{"formula": "Ga2Al2P2NSb", "sg": "Pmm2, orthorhombic", "xc": "PET-OMAD-S (machine-learned potential)", "V/N [Å³ per atom]": 19}
{"formula": "CuK2RbCs2Sb2", "sg": "R-3m, rhombohedral", "xc": "HSE06", "computed band-gap energy [eV]": 1.8}
{"formula": "CdMgTeSe", "sg": "R3m, rhombohedral", "case": "lithium replacing magnesium, growth conditions most conducive to defect formation", "xc": "r2SCAN+rVV10 with HSE06 band edges", "formation energy for EF in the middle of the band gap [eV]": -0.26}
{"formula": "Mo8Ti", "sg": "C2/m, monoclinic", "case": "(1 0 0) surface plane, 6.0 Å thick", "xc": "LDA", "mean density of states in a window of roughly ±0.2 eV centred on EF [states/eV per atom]": 1.094}
{"formula": "Ce5Ge3C", "sg": "Pm, monoclinic", "xc": "r2SCAN", "Fermi-level DOS projected onto Ce 5d orbitals (per eV per Ce atom)": 0.27, "Fermi-level DOS projected onto Ce 4f orbitals (per eV per Ce atom)": 1.58, "Fermi-level DOS projected onto Ge 4s orbitals (per eV per Ge atom)": 0.004, "Fermi-level DOS projected onto Ge 4p orbitals (per eV per Ge atom)": 0.073, "Fermi-level DOS projected onto C 2p orbitals (per eV per C atom)": 0.037}
{"formula": "C12H16N2O12", "sg": "P-1", "xc": "r2SCAN", "r2SCAN-calculated gap in the absence of spin-orbit effects [eV]": 3.16}
{"formula": "AgCeAs2", "sg": "P4/nmm, tetragonal", "xc": "r2SCAN", "Fermi-level DOS projected onto Ce 5d orbitals (per eV per Ce atom)": 0.12, "Fermi-level DOS projected onto Ce 4f orbitals (per eV per Ce atom)": 2.92, "Fermi-level DOS projected onto Ag 4d orbitals (per eV per Ag atom)": 0.020, "Fermi-level DOS projected onto As 4s orbitals (per eV per As atom)": 0.015, "Fermi-level DOS projected onto As 4p orbitals (per eV per As atom)": 0.17}
{"formula": "CdCeCsSe3", "sg": "Cmcm, orthorhombic", "case": "300 K", "xc": "r2SCAN+rVV10", "κph ∥ a [W/(m K)]": 1.8, "phonon thermal conductivity along b [W/(m K)]": 0.54, "lattice thermal conductivity κl in the c direction [W/(m K)]": 1.1}